DFT results

compound	symmetry	theory	result
Zn6SeSTe4	C222	r2SCAN meta-GGA	volume of the unit cell (24 atoms) 622.2 Å³
La3YC8	Immm	MACE-MPA-0 (machine-learned potential)	volume of the unit cell 394.7 Å³; number of atoms in the cell 24; volume per atom 16.45 Å³